DFT results

LaIn<sub>3</sub> (Pm-3m) was studied in PET-OMAD-S (machine-learned potential), where its unit-cell volume (4 atoms) equals 103.9 Å³.
Pd5Cu (Cmmm) was studied in r²SCAN, where its unit-cell volume equals 172.9 Å³ and its number of atoms in the cell equals 12.
Y<sub>2</sub>NpO<sub>6</sub> (Immm) was studied in r²SCAN, where its unit-cell volume equals 224.3 Å³ and its number of atoms in the cell equals 18.
ordered AlP<sub>0.5</sub>As<sub>0.5</sub> (R3m) was studied in GFN1-xTB (tight binding), where its unit-cell volume (hexagonal axes) equals 257.4 Å³ and its number of atoms in the cell equals 12.
NbSiO4 (Pmmn) was studied in r²SCAN, where its unit-cell volume equals 277.7 Å³, its number of formula units Z equals 4 and its volume per atom equals 11.57 Å³.
Cd<sub>2</sub>Be<sub>2</sub>SeTe<sub>3</sub> (P3m1) was studied in HSE03, where its unit-cell volume (8 atoms) equals 216.9 Å³.
TaV<sub>3</sub>Te<sub>2</sub> (C2/m) was studied in GGA-PBEsol, where its unit-cell volume (24 atoms) equals 426.5 Å³ and its volume per atom equals 17.77 Å³.
Within r²SCAN, InBAs<sub>2</sub> (R3m) is found to have a unit-cell volume (hexagonal axes, 12 atoms) of 249.7 Å³.
Ni5Al3 (Im-3m) was studied in r²SCAN, where its unit-cell volume (Z = 2) equals 181.6 Å³ and its volume per atom equals 11.35 Å³.
monoclinic Ba2Pd2LiAgZn2 (Pm) was studied in HSE, where its unit-cell volume equals 202.4 Å³, its number of formula units Z equals 1 and its volume per atom equals 25.30 Å³.
FeAlN2 (P-4m2) was studied in r²SCAN, where its unit-cell volume (16 atoms) equals 171.5 Å³.
Li6ZnF8 (Fm-3m) was studied in r²SCAN, where its unit-cell volume equals 543.0 Å³ and its number of atoms in the cell equals 60.
ThCr2Si2-type BaRu<sub>2</sub>As<sub>2</sub> (I4/mmm) was studied in GGA-PBE, where its unit-cell volume (Z = 2) equals 218.1 Å³.
Within r²SCAN, Sc<sub>6</sub>Pd<sub>7</sub>Al<sub>16</sub> (R3m) is found to have a unit-cell volume (hexagonal axes) of 1448 Å³ and a number of atoms in the cell of 87.
GdAlO3 (P3m1) was studied in rigid-ion Morse (force field) (remark: doubtful: it relaxed to a cell whose proportions differ from the given one's by over 8%), where its unit-cell volume (5 atoms) equals 59.59 Å³.
Dy<sub>3</sub>Ga<sub>5</sub>O<sub>12</sub> garnet was studied in PBE+D3, where its unit-cell volume equals 1875 Å³, its number of atoms in the cell equals 160 and its volume per atom equals 11.72 Å³.
BaNi<sub>2</sub>TeO<sub>8</sub> (P1) was studied in r²SCAN+U, where its unit-cell volume (Z = 1) equals 171.5 Å³.
Cr2Pt4NiPd (I4/mmm) was studied in GGA-PBEsol, where its unit-cell volume (Z = 2) equals 220.7 Å³.
LiGaTe<sub>2</sub> (P4<sub>1</sub>2<sub>1</sub>2) was studied in r²SCAN+rVV10, where its unit-cell volume equals 491.5 Å³ and its number of formula units Z equals 4.
Within r²SCAN, A15 Mo<sub>3</sub>Al (Pm-3n) is found to have a unit-cell volume (Z = 2) of 121.0 Å³.
Within r²SCAN, KGe<sub>6</sub> (Cmcm) is found to have a unit-cell volume of 647.7 Å³, a number of formula units Z of 4 and a volume per atom of 23.13 Å³.
TiAs (P6<sub>3</sub>/mmc) was studied in GGA-PBE, where its unit-cell volume equals 139.6 Å³, its number of atoms in the cell equals 8 and its volume per atom equals 17.45 Å³.
Within r²SCAN, NdCuS<sub>2</sub> (P2<sub>1</sub>/c) is found to have a unit-cell volume (16 atoms) of 319.0 Å³.
PrAlO3 (R-3c) was studied in revPBE+D3, where its unit-cell volume (hexagonal axes, Z = 6) equals 323.7 Å³ and its volume per atom equals 10.79 Å³.